Computed values

According to PBEsol, Cu2OTi3 (space group #213) has a unit cell volume (Z = 4) of 293.2 Å³. According to N12, Mg4SSe2Te (space group #39) has a conventional cell volume of 840.3 Å³, a number of formula units Z of 4 and a volume per atom of 26.26 Å³. At the r2SCAN level, BaSrHf2O6 (space group Pmm2) shows a volume of the conventional unit cell of 142.7 Å³ and a number of atoms in the cell of 10. At the BEEF-vdW level, Cl4CsKPd (space group #47) shows a unit-cell volume (Z = 1) of 249.5 Å³ and a volume per atom of 35.65 Å³. According to PBE, NbO3Sr (space group #74) has a conventional cell volume of 266.9 Å³, a number of atoms in the cell of 20 and a volume per atom of 13.34 Å³. At the r²SCAN+U level, CoO4PbSi (space group #9) shows a conventional cell volume (Z = 4) of 404.9 Å³ and a volume per atom of 14.46 Å³. At the r²SCAN0 level, Al15AsBeHf7O40 (space group #1) shows a unit cell volume (64 atoms) of 696.3 Å³ and a volume per atom of 10.88 Å³. According to PBEsol, V2PtNi8 (space group C2/m) has a unit-cell volume (Z = 2) of 244.9 Å³ and a volume per atom of 11.13 Å³. According to PBEsol, Au2Ni7 (space group #189) has a unit-cell volume (Z = 1) of 109.9 Å³ and a volume per atom of 12.21 Å³. At the PBEsol level, zinc-blende SiGe (space group F-43m) shows a conventional cell volume of 170.1 Å³ and a number of atoms in the cell of 8. According to r2SCAN, TiNbMoAl (space group P4mm) has a volume of the unit cell of 65.60 Å³, a number of formula units Z of 1 and a volume per atom of 16.40 Å³. According to r²SCAN+rVV10, BaTaVO6 (space group Pmc21) has a cell volume V of 232.4 Å³ and a number of atoms in the cell of 18. According to r²SCAN+rVV10, cesium trifluoride (space group #123) has a volume of the conventional unit cell of 96.00 Å³ and a number of atoms in the cell of 4. At the r2SCAN level, Fe5InO9 (space group #150) shows a unit cell volume (30 atoms) of 313.8 Å³ and a volume per atom of 10.46 Å³. At the r2SCAN level, Ho5Ir4Si10 (space group #127) shows a volume of the conventional unit cell of 669.2 Å³ and a number of atoms in the cell of 38. At the r2SCAN level, AgPPt5 (space group #123) shows a unit cell volume of 108.6 Å³, a number of formula units Z of 1 and a volume per atom of 15.51 Å³.